First-principles data

Crystal, Symmetry, Theory, Result
Ba3TaNb4O15, "P4/mbm, tetragonal", r²SCAN, resistivity times mean free path along worst axis 292 ×10⁻¹⁶ Ω m²
AgAu6Zn2, P-62m, r²SCAN, resistivity times mean free path along worst axis 13.7 ×10⁻¹⁶ Ω m²
Nb3Mo4Cr, "P4/mmm, tetragonal", r²SCAN, resistivity times mean free path along worst axis 11.7 ×10⁻¹⁶ Ω m²
V4W5, "C2/m, monoclinic", r²SCAN, resistivity times mean free path along worst axis 9.45 ×10⁻¹⁶ Ω m²
Co2Ni6Cu3, "R-3m, rhombohedral", r²SCAN, resistivity times mean free path along worst axis 14.0 ×10⁻¹⁶ Ω m²; spin polarisation of current 36 %
YTaC2, Pnma, r²SCAN, resistivity times mean free path along worst axis 36.4 ×10⁻¹⁶ Ω m²
vanadium(IV) telluride, "R3m, rhombohedral", r2SCAN+rVV10, resistivity times mean free path along worst axis 478 ×10⁻¹⁶ Ω m²
LiTl3Mn2Br9, P-3m1, r2SCAN+U+rVV10, resistivity times mean free path along worst axis 288 ×10⁻¹⁶ Ω m²; spin polarisation of current 100 %
YSn3S6, "P21/m, monoclinic", r²SCAN, resistivity times mean free path along worst axis 250 ×10⁻¹⁶ Ω m²
Zr5Bi4, "I4/m, tetragonal", r2SCAN+rVV10, resistivity times mean free path along worst axis 32.1 ×10⁻¹⁶ Ω m²; spin polarisation of current 6 %
SnRuS, P21/c, r²SCAN, resistivity times mean free path along worst axis 49.9 ×10⁻¹⁶ Ω m²
Zr8CO3, C2/m, r²SCAN, resistivity times mean free path along worst axis 30.3 ×10⁻¹⁶ Ω m²
Fe3Ni2Pd2, Cmmm, r²SCAN, resistivity times mean free path along worst axis 18.6 ×10⁻¹⁶ Ω m²; spin polarisation of current 52 %
Ag6SnF12, R-3, r²SCAN, resistivity times mean free path along worst axis 250 ×10⁻¹⁶ Ω m²; spin polarisation of current -100 %
Sc2Pd3In, "P-3m1, trigonal", r²SCAN, resistivity times mean free path along worst axis 13.6 ×10⁻¹⁶ Ω m²
Ca3Pt4Zn4, "Immm, orthorhombic", r²SCAN, resistivity times mean free path along worst axis 22.2 ×10⁻¹⁶ Ω m²
Y5MgZn6, "Immm, orthorhombic", r²SCAN, resistivity times mean free path along worst axis 22.6 ×10⁻¹⁶ Ω m²
Y2RuRhGa, "Imm2, orthorhombic", r²SCAN, resistivity times mean free path along worst axis 23.8 ×10⁻¹⁶ Ω m²
LaYRu4, "R3m, rhombohedral", r²SCAN, resistivity times mean free path along worst axis 22.6 ×10⁻¹⁶ Ω m²
YScIr, "P-62m, hexagonal", r²SCAN, resistivity times mean free path along worst axis 17.3 ×10⁻¹⁶ Ω m²
Mn6FeCo5, "Immm, orthorhombic", r²SCAN, resistivity times mean free path along worst axis 19.9 ×10⁻¹⁶ Ω m²; spin polarisation of current 83 %
SrLaPt8B2, "P6/mmm, hexagonal", r²SCAN, resistivity times mean free path along worst axis 32.9 ×10⁻¹⁶ Ω m²
Mg2ZrAg, "P4/mmm, tetragonal", r²SCAN, resistivity times mean free path along worst axis 22.9 ×10⁻¹⁶ Ω m²
CuZn3Ga, "Cmcm, orthorhombic", r²SCAN, resistivity times mean free path along worst axis 16.6 ×10⁻¹⁶ Ω m²
Mn2CrTe4, "Imma, orthorhombic", r2SCAN+rVV10, resistivity times mean free path along worst axis 38.8 ×10⁻¹⁶ Ω m²; spin polarisation of current 100 %
Sr2Ag3Sn2, "C2/m, monoclinic", r²SCAN, resistivity times mean free path along worst axis 61.5 ×10⁻¹⁶ Ω m²
Zr2TaRu5Si2, "P4/mbm, tetragonal", r²SCAN, resistivity times mean free path along worst axis 265 ×10⁻¹⁶ Ω m²
Sc2Pd5Si3, "Cmc21, orthorhombic", r²SCAN, resistivity times mean free path along worst axis 83.8 ×10⁻¹⁶ Ω m²
Sm11Ni4In9, "Cmmm, orthorhombic", r²SCAN, resistivity times mean free path along worst axis 55.9 ×10⁻¹⁶ Ω m²
NiAgAl2, "P4/mmm, tetragonal", r²SCAN, resistivity times mean free path along worst axis 10.9 ×10⁻¹⁶ Ω m²
Mn3SbO8, P63mc, r2SCAN+U, resistivity times mean free path along worst axis 65.8 ×10⁻¹⁶ Ω m²; spin polarisation of current 100 %
La4Ag3, I4/mmm, r²SCAN, resistivity times mean free path along worst axis 33.0 ×10⁻¹⁶ Ω m²; spin polarisation of current -7 %